compound  symmetry  functional  result
Zn3Se2Te  Pmm2  Stillinger-Weber (force field)  unit cell volume (Z = 2) 296.8 Å³
BaSrAu10  P6/mmm  PET-OMat-S (machine-learned potential)  unit cell volume 268.8 Å³; number of atoms in the cell 12; volume per atom 22.40 Å³